According to DFT-PBEsol, Ru2WTa4Mg4Na [P4/mmm] has a volume of the unit cell (12 atoms) of 226.9 Å³. According to vdW-DF-cx, KV2O13I3 [Ima2] has a unit cell volume (76 atoms) of 1100 Å³. At the PET-OMat-S (machine-learned potential) level, FePtNi [I4mm] shows a volume of the conventional unit cell (6 atoms) of 77.42 Å³. At the PET-OMat-S (machine-learned potential) level, Ag2SrS2 [P-3m1] shows a unit-cell volume (5 atoms) of 113.3 Å³.